At the the learned potential PET-OMATPES (at r2SCAN's structures) level, La5Si3 [P63/mcm] shows a MLIP formation energy of -0.654 eV atom⁻¹, a ML-potential energy above hull E_hull (own composition excluded from the hull) of 12 meV atom⁻¹ and a pressure predicted by a machine-learning interatomic potential for the DFT-relaxed cell of -0.2 GPa.